Computed values

| crystal | symmetry | system | functional | CBM depth below vacuum [eV] |
|---|---|---|---|---|
| pyrite-type RuS2 | Pa-3 | (110) surface, top layer S, then Ru2S2, from the bulk band edges | r²SCAN | 4.8 |
| ABW-type LiZnPO4·H2O | - | (110) surface, top layer H, then O, a half-occupied layer of Li2H4, O, O, H and ZnPO2, from the bulk band edges | r²SCAN | 2.1 |
| Tl2PdF6 | P-3m1 | (10-11) surface, 10.4 Å thin film | DFT-LDA | 6.3 |
| CoKRb2H6 | Fm-3m | (110) surface, 5.9 Å thin film | r2SCAN+rVV10 | 1.1 |
| CsAlN4H8 | P4/n | (001) surface, top layer 4 H, then Cs, from the bulk band edges | r2SCAN+rVV10 | 0.3 |
| TlCs2As | P21/m | (010) surface, 5.0 Å thin film | WC | 1.0 |
| Rb2Pt(CN)4 | Imma | (101) surface, ending in N over C, from the bulk band edges | HSE | 3.4 |
| Zn2Cd2TeSe3 | C2 | (11-1) surface, top layer ZnSe, then CdSe, from the bulk band edges | r2SCAN+rVV10 | 4.5 |